Calculated properties

We ran r2SCAN + spin-orbit coupling on Cs₂MgI₂Br₂ (I4/mmm) and found that its hole-band spin splitting is 0.00 meV, its valence-band spin-splitting coefficient α is 0.00 eV Å, its spin-splitting energy ΔE (CB) is 0.00 meV and its spin-splitting coefficient α for conduction electrons is 0.00 eV Å.
When Hf₃Tc₂Ni (P4/mmm) is calculated with r2SCAN, the shear modulus G is 81 GPa and the elastic modulus is 211 GPa.
When Al₂CrCl₈ (Pca2₁) is calculated with r2SCAN+U+rVV10, the me* is 30.00 m_0.
When a vacancy on the hydrogen site in hydrogenated amorphous silicon, with 10% H is calculated with HSE06 (remark: this method missed its lab check in oxides; a learned potential made the glass; only 3 of 6 sites gave a value), the trap level σ over sites (vertical transition +1 → 0, energies from Ev) is 0.15 eV and the trap level σ over sites (vertical transition 0 → +1, energies from Ev) is 0.35 eV.
When C₃₂H₂₈Co₃N₆O₁₀ (P1̄) is calculated with r2SCAN+rVV10 shifted to the HSE06 gap, the threshold energy for direct absorption of 1 per micrometer is 3.08 eV, the calculated blueshift of the absorption onset from the bandgap is 0.10 eV, the threshold energy for direct absorption of 10 per micrometer is 5.68 eV, the absorption coefficient at 589 nm from direct transitions is 0.00 per μm and the ideal PCE at 0.5 μm absorber thickness (direct transitions only) is 2.8 %.
We ran PBEsol on niobium at the tellurium position in Ag₂TeSe₄ (Pbam) (on 1 of 4 sublattice sites) and found that its electronic DOS in a window of about ±0.4 eV centered on the Fermi energy is 0.456 states/eV per atom.
When La₃CoIn (C2/m) is calculated with r2SCAN, the Vzz(Co) is 7.81 ×10²¹ V/m², the asymmetry parameter η of the Co EFG tensor is 0.50, the magnitude of CQ(Co) is 79.3 MHz, the highest-frequency Co NQR line is 16.6 MHz, the Vzz(In) is 4.86 ×10²¹ V/m² and the asymmetry parameter η of the In EFG tensor is 0.12.
We ran r2SCAN on Rh₄ZnGa₃ (Pmmm) and found that its rhodium 4d density of states at the Fermi energy per eV per rhodium atom is 0.24, its zinc 3d density of states at the Fermi energy per eV per zinc atom is 0.009, its gallium 4s density of states at the Fermi energy per eV per gallium atom is 0.013 and its gallium 4p density of states at the Fermi energy per eV per gallium atom is 0.089.
When Sc₄NiSi₈ (Pmm2) is calculated with r2SCAN, the resistivity–mean free path product along the worst axis is 74.9 ×10⁻¹⁶ Ω m².
When MnO (Pm3̄n) is calculated with r2SCAN+U, by a search for non-collinear orders, the M_tot (noncollinear) is 0.00 μB per formula unit.
When CaCoAlSi₂ (I4̄m2) is calculated with LAK, the electronic DOS in a window of about ±0.2 eV centered on the Fermi energy is 0.532 states/eV per atom.
We ran r2SCAN on CePd₂Al₃ (P6/mmm) and found that its DOS at EF is 0.59 per eV per atom.
We ran r2SCAN+rVV10 on C₂H₆ClCuSe (P2₁/c) and found that its rms displacement u_rms of Cu along [100] at T = 298 K is 0.186 Å, its u_rms(Cu) along b at 298 K is 0.166 Å, its rms displacement of Cu along c at 298 K is 0.164 Å, its rms displacement u_rms of C along [100] at T = 298 K is 0.188 Å, its u_rms(C) along b at 298 K is 0.187 Å and its rms displacement of C along c at 298 K is 0.175 Å.
We ran HSE06 on CaNi₂AgZn₂ (P3̄m1) (with the lattice vectors of CaAu₂AgZn₂) and found that its calculated energy band gap is 0.00 eV.
When TaC (P6̄2m) (with the lattice vectors of TaN) is calculated with LDA, the electronic DOS in a window of about ±0.2 eV centered on the Fermi energy is 0.682 states/eV per atom.
When holes in delafossite AgAlO2 (R-3m) is calculated with HSE06 + spin-orbit coupling, the Seebeck coefficient α for a doping density of 1e+18/cm³ at 300 K is 754 uV/K, the Seebeck coefficient α for a doping density of 1e+19/cm³ at 300 K is 556 uV/K, the Seebeck coefficient α for a doping density of 1e+20/cm³ at 300 K is 358 uV/K and the Seebeck coefficient α for a doping density of 1e+21/cm³ at 300 K is 166 uV/K.